First-principles data

formula & symmetry & case & theory & result \\
\hline
Ti$_{3}$InAl$_{4}$N$_{8}$ (titanium indium aluminum nitride) & P3m1 & - & mBEEF & D(E) averaged from about 0.4 eV below to about 0.4 eV above E$_{F}$ 0.253 states/eV per atom; spin polarization near the Fermi level 61.91 %; largest on-site spin moment 0.690 μ_B \\
HfTiMo$_{2}$N$_{4}$ (hafnium titanium molybdenum nitride) & C2/m & neutral Hf-on-Ti antisite defect, 32-atom host supercell & r2SCAN & D(E) averaged from about 0.4 eV below to about 0.4 eV above E$_{F}$ 0.380 states/eV per atom \\